Calculated properties

Ge<sub>2</sub>NbTaZr<sub>2</sub> in #71
functional: PET-OMat-S (machine-learned potential)
volume of the conventional unit cell: 225.7 Å³
number of formula units Z: 2